First-principles data

## Co2NiRh (space group I-4m2)
r2SCAN results
volume-normalised absorption cross-section of a small spherical particle in water over 400–700 nm: 11 μm²/μm³
volume-normalised absorption cross-section of a small spherical particle in water over 700–1350 nm: 3.7 μm²/μm³